Simulation summary

Within r²SCAN+U, NaMgVCl$_{6}$ (space group P$\bar{3}$1c, trigonal) is found to have a m(V) of 1.76 μ_B.

ordered Sr$_{2}$In$_{0.5}$Ga$_{0.5}$ (space group P$\bar{1}$, triclinic) was studied in r2SCAN, where its indium 5s occupation number per atom equals 1.7, its occupied In 5s band centre relative to E$_{F}$ equals -5.06 eV, its indium 5p occupation number per atom equals 3.6, its occupied In 5p band centre relative to E$_{F}$ equals -0.83 eV, its gallium 4s occupation number per atom equals 1.5 and its occupied Ga 4s band centre relative to E$_{F}$ equals -5.71 eV.